At the DFT-r2SCAN level, Ni₁₃Ga₂ (space group P1̄, No. 2) shows a unit cell volume (15 atoms) of 162.6 Å³. According to DFT-r2SCAN, rock-salt SnSe (space group Fm-3m) has a unit cell volume (Z = 4) of 216.9 Å³. According to DFT-PBEsol, rock-salt AlSb (space group Fm-3m) has a volume of the conventional unit cell of 185.2 Å³ and a number of atoms in the cell of 8. At the vdW-DF2 level, In₂Ga₃As₅ (space group Cm, No. 8) shows a conventional cell volume of 569.7 Å³ and a number of formula units Z of 2. At the PET-MAD-S 1.6+D3(BJ) (machine-learned potential) level, MgCl₂ (space group Pmma, No. 51) shows a unit cell volume of 135.9 Å³ and a number of atoms in the cell of 6. According to DFT-PBEsol, Cs₂PdF₃Cl (space group Amm2, No. 38) has a volume of the conventional unit cell (14 atoms) of 359.0 Å³ and a volume per atom of 25.64 Å³. According to r²SCAN+rVV10, Cu₂ZnAs₂ (space group C2, No. 5) has a unit cell volume of 2906 Å³, a number of atoms in the cell of 160 and a volume per atom of 18.16 Å³. At the r²SCAN+rVV10 level, Na₃TcBr₇ (space group Cm, No. 8) shows a cell volume V (Z = 2) of 625.0 Å³ and a volume per atom of 28.41 Å³. At the MACE-MPA-0 (machine-learned potential) level, HfTiIr2Si4 (space group Pm) (remark: doubtful: it relaxed to a cell whose proportions differ from the given one's by over 8%) shows a volume of the conventional unit cell (8 atoms) of 118.3 Å³. At the DFT-PBEsol level, LaZrPd2Sb2 (space group P-3m1) shows a conventional cell volume (6 atoms) of 131.1 Å³. At the vdW-DF-cx level, NaHCl₂ (space group Pnnm, No. 58) shows a volume of the unit cell of 166.9 Å³ and a number of formula units Z of 2. According to r²SCAN+D4, ThNBr (space group P4/nmm) has a volume of the unit cell (6 atoms) of 128.8 Å³. According to r²SCAN+rVV10, Sc₃As₂Se (space group Immm, No. 71) has a unit cell volume (12 atoms) of 243.0 Å³. According to MACE-MPA-0 (machine-learned potential), YSi3 (space group Pm-3m) has a unit cell volume (Z = 1) of 71.97 Å³ and a volume per atom of 17.99 Å³. At the r²SCAN+rVV10 level, BiSnGeO5 (space group P1) shows a unit cell volume of 803.8 Å³ and a number of formula units Z of 8. According to r²SCAN+rVV10, ZnInIO₆ (space group P4₂nm, No. 102) has a cell volume V (18 atoms) of 208.6 Å³ and a volume per atom of 11.59 Å³. According to DFT-r2SCAN, YHfGe₂N₅ (space group P2₁/m, No. 11) has a unit cell volume (Z = 2) of 216.7 Å³ and a volume per atom of 12.04 Å³. At the DFT-r2SCAN level, NbGe₃ (space group P4/mmm, No. 123) shows a unit cell volume of 75.00 Å³ and a number of formula units Z of 1. According to DFT-r2SCAN, PtCu (space group Fd3̄m, No. 227) has a volume of the conventional unit cell of 437.4 Å³ and a number of formula units Z of 16. According to DFT-PBEsol, rock-salt CaSe has a cell volume of 202.9 Å³, a number of formula units Z of 4 and a volume per atom of 25.36 Å³. According to DFT-PBEsol, CrMoFe (space group Cmmm) has a unit cell volume of 149.7 Å³ and a number of atoms in the cell of 12. At the DFT-r2SCAN level, PrNi₉Si₂ (space group I4₁/amd, No. 141) shows a unit cell volume (48 atoms) of 586.1 Å³. At the DFT-PBEsol level, LiAg₂Ga (space group Fm3̄m, No. 225) shows a unit cell volume of 244.3 Å³, a number of atoms in the cell of 16 and a volume per atom of 15.27 Å³. According to DFT-PBE, WFe₂ (space group Fd3̄m, No. 227) has a unit cell volume of 295.7 Å³ and a number of atoms in the cell of 24.